DFT results

[r²SCAN] monoclinic Cu2AgAu2Ga2 (C2/m): calculated density = 12 g/cm3
[r²SCAN] Sc2Mg3 (P4/mmm): formation energy = -0.04 eV/atom
[r²SCAN] La2Rh5Cu5 (Pmmm): bare Drude plasma energy = 3.36 eV, lowest principal unscreened plasma frequency = 2.27 eV, lowest-energy plasmon = 8.82 eV, negative of the ratio of the real to the imaginary part of the permittivity at 633 nm = 0.35, αs (opaque sample) = 36 %, fraction of daylight transmitted by a 10-nm-thick film = 21 %
[r²SCAN] hexagonal Co3NiIr2 (P-62m): calculated density = 14.17 g/cm3, E_hull (compound itself excluded from the hull) = -11 meV atom⁻¹, atomisation energy per atom = 5.54 eV/atom, electronic density of states at the Fermi level N(EF) = 0.57 per eV per atom